Computed values

crystal  space group  theory  modulus of rigidity (G) [GPa]  Young's modulus E [GPa]
Ba6 Pt2 Zn1  C2/m  r2SCAN  5  12
Ti$_{2}$GaN MAX phase  -  PBEsol  119  289